At the r²SCAN level, Hf2Au2N in P-3m1 shows a unit cell volume (Z = 1) of 82.40 Å³ and a volume per atom of 16.48 Å³.

At the r²SCAN level, CaScPd6 in P4/mmm shows a unit cell volume (8 atoms) of 131.3 Å³.